First-principles data

1. In5Te3 in Cmcm: r²SCAN+rVV10 cell volume V (Z = 4) 946.6 Å³, volume per atom 29.58 Å³